r2SCAN+rVV10 run on amorphous Si₀.₆₁B₀.₃₉O₁.₈ (remark: a learned potential made the glass) finished: longitudinal acoustic velocity = 5.15 km s⁻¹, shear sound velocity = 2.97 km s⁻¹
vdW-DF3-opt2 run on CaMn2O4 [Pbcm] finished: longitudinal elastic wave velocity = 6.70 km s⁻¹, transverse sound speed c_T = 3.88 km s⁻¹, Debye temperature = 577 K